DFT results

[HSEsol] LiThAgAsP (P3m1), no spin: energy of formation = -1.00 eV per atom
[r2SCAN+rVV10] K2Pb2SeS2 (C2/m): energy of formation = -0.87 eV per atom